First-principles data

compound & space group & functional & calculated smallest direct gap [eV] & bandgap calculated with spin–orbit coupling (SOC) [eV] \\
\hline
LaAsSe$_{3}$ & Pnma & HSE06 & 1.02 & 0.70 \\